{"compound": "Ba2MgSi2O7", "space_group": "P-421m", "method": "r2SCAN+rVV10", "volume of the unit cell [Å³]": 361.7, "number of formula units Z": 2}